According to r2SCAN meta-GGA, CrPd12Bi3 intermetallic (#123) has a ΔEf of -0.2 eV per atom.